Calculated properties

formula & space group & theory & volume of the conventional unit cell (16 atoms) [Å³] & volume per atom [Å³] \\
\hline
Pt-Co-Ni compound Pt2Co3Ni3 & No. 12 & EAM (force field) & 187.0 & 11.69 \\